Simulation summary

| Formula | Space group | Theory | Result |
|---|---|---|---|
| PtIn2Bi2Se2 | C2/m | r²SCAN+rVV10 | plasma frequency 3.25 eV; rms Fermi velocity ⟨v_F²⟩^(1/2) 5.59 ×10⁵ m/s; λ × ρ0 27.7 ×10⁻¹⁶ Ω m²; smallest intraband plasma frequency 2.23 eV; maximum plasma frequency 4.11 eV; product of resistivity and electron mean free path along the most favourable axis 18.8 ×10⁻¹⁶ Ω m² |
| Ni2PdP | Cmcm | r2SCAN | plasma frequency 4.37 eV; rms Fermi velocity ⟨v_F²⟩^(1/2) 4.59 ×10⁵ m/s; λ × ρ0 12.3 ×10⁻¹⁶ Ω m²; smallest intraband plasma frequency 3.69 eV; maximum plasma frequency 5.35 eV; product of resistivity and electron mean free path along the most favourable axis 8.33 ×10⁻¹⁶ Ω m² |
| Mn₃Pd₁₂Pt | P4/mmm | r2SCAN | plasma frequency 5.05 eV; rms Fermi velocity ⟨v_F²⟩^(1/2) 4.09 ×10⁵ m/s; λ × ρ0 10.6 ×10⁻¹⁶ Ω m²; smallest intraband plasma frequency 4.69 eV; maximum plasma frequency 5.23 eV; product of resistivity and electron mean free path along the most favourable axis 9.62 ×10⁻¹⁶ Ω m² |
| MgFe₆P₄ | P-6m2 | r2SCAN | plasma frequency 1.50 eV; rms Fermi velocity ⟨v_F²⟩^(1/2) 1.60 ×10⁵ m/s; λ × ρ0 38.0 ×10⁻¹⁶ Ω m²; smallest intraband plasma frequency 1.39 eV; maximum plasma frequency 1.56 eV; product of resistivity and electron mean free path along the most favourable axis 36.3 ×10⁻¹⁶ Ω m² |
| CaPdAl3 | I4mm | r2SCAN | plasma frequency 5.99 eV; rms Fermi velocity ⟨v_F²⟩^(1/2) 8.34 ×10⁵ m/s; λ × ρ0 11.7 ×10⁻¹⁶ Ω m²; smallest intraband plasma frequency 5.94 eV; maximum plasma frequency 6.09 eV; product of resistivity and electron mean free path along the most favourable axis 11.4 ×10⁻¹⁶ Ω m² |
| Ca₃Pt₇Cu₂ | R-3m | r2SCAN | plasma frequency 3.38 eV; rms Fermi velocity ⟨v_F²⟩^(1/2) 3.80 ×10⁵ m/s; λ × ρ0 17.8 ×10⁻¹⁶ Ω m²; smallest intraband plasma frequency 2.57 eV; maximum plasma frequency 3.72 eV; product of resistivity and electron mean free path along the most favourable axis 15.5 ×10⁻¹⁶ Ω m² |
| Sr₂Ni₁₆Al | R3m | r2SCAN | plasma frequency 2.81 eV; rms Fermi velocity ⟨v_F²⟩^(1/2) 1.98 ×10⁵ m/s; λ × ρ0 18.2 ×10⁻¹⁶ Ω m²; smallest intraband plasma frequency 2.59 eV; maximum plasma frequency 2.91 eV; product of resistivity and electron mean free path along the most favourable axis 16.6 ×10⁻¹⁶ Ω m² |
| Mg₃Ga₂Al | Ibam | r2SCAN | plasma frequency 5.42 eV; rms Fermi velocity ⟨v_F²⟩^(1/2) 9.01 ×10⁵ m/s; λ × ρ0 15.8 ×10⁻¹⁶ Ω m²; smallest intraband plasma frequency 3.95 eV; maximum plasma frequency 6.21 eV; product of resistivity and electron mean free path along the most favourable axis 12.9 ×10⁻¹⁶ Ω m² |
| Pt₆Cu₅Si | Cmmm | r2SCAN | plasma frequency 5.80 eV; rms Fermi velocity ⟨v_F²⟩^(1/2) 6.94 ×10⁵ m/s; λ × ρ0 10.7 ×10⁻¹⁶ Ω m²; smallest intraband plasma frequency 5.19 eV; maximum plasma frequency 6.48 eV; product of resistivity and electron mean free path along the most favourable axis 9.04 ×10⁻¹⁶ Ω m² |
| Mg₅HfRh₆ | Cmmm | r2SCAN | plasma frequency 5.22 eV; rms Fermi velocity ⟨v_F²⟩^(1/2) 6.41 ×10⁵ m/s; λ × ρ0 12.0 ×10⁻¹⁶ Ω m²; smallest intraband plasma frequency 4.95 eV; maximum plasma frequency 5.55 eV; product of resistivity and electron mean free path along the most favourable axis 11.0 ×10⁻¹⁶ Ω m² |
| La2Au4ZnSn | P-3m1 | r2SCAN | plasma frequency 4.25 eV; rms Fermi velocity ⟨v_F²⟩^(1/2) 4.63 ×10⁵ m/s; λ × ρ0 14.6 ×10⁻¹⁶ Ω m²; smallest intraband plasma frequency 3.57 eV; maximum plasma frequency 4.55 eV; product of resistivity and electron mean free path along the most favourable axis 13.3 ×10⁻¹⁶ Ω m² |
| CrFeIr₂ | Pmmm | r2SCAN | plasma frequency 4.01 eV; rms Fermi velocity ⟨v_F²⟩^(1/2) 4.16 ×10⁵ m/s; λ × ρ0 13.5 ×10⁻¹⁶ Ω m²; smallest intraband plasma frequency 3.95 eV; maximum plasma frequency 4.05 eV; product of resistivity and electron mean free path along the most favourable axis 12.9 ×10⁻¹⁶ Ω m² |
| Co₃Si | Pmmn | r2SCAN | plasma frequency 5.10 eV; rms Fermi velocity ⟨v_F²⟩^(1/2) 2.98 ×10⁵ m/s; λ × ρ0 9.16 ×10⁻¹⁶ Ω m²; smallest intraband plasma frequency 4.54 eV; maximum plasma frequency 5.86 eV; product of resistivity and electron mean free path along the most favourable axis 8.22 ×10⁻¹⁶ Ω m² |
| Pd₃SbTe | Pmc2₁ | r2SCAN | plasma frequency 3.49 eV; rms Fermi velocity ⟨v_F²⟩^(1/2) 4.13 ×10⁵ m/s; λ × ρ0 18.8 ×10⁻¹⁶ Ω m²; smallest intraband plasma frequency 2.37 eV; maximum plasma frequency 4.61 eV; product of resistivity and electron mean free path along the most favourable axis 11.9 ×10⁻¹⁶ Ω m² |
| Ca₂AgSi | Fm-3m | r2SCAN | plasma frequency 4.09 eV; rms Fermi velocity ⟨v_F²⟩^(1/2) 5.19 ×10⁵ m/s; λ × ρ0 18.3 ×10⁻¹⁶ Ω m² |
| Sr₂Mg₅Zn₅ | Pmmm | r2SCAN | plasma frequency 5.21 eV; rms Fermi velocity ⟨v_F²⟩^(1/2) 7.34 ×10⁵ m/s; λ × ρ0 14.3 ×10⁻¹⁶ Ω m²; smallest intraband plasma frequency 4.56 eV; maximum plasma frequency 5.81 eV; product of resistivity and electron mean free path along the most favourable axis 11.8 ×10⁻¹⁶ Ω m² |